Simulation summary

formula	symmetry	method	net magnetic moment μ [μ_B/atom]
TaCCl	Pmmn, #59	r2SCAN+D4	0.0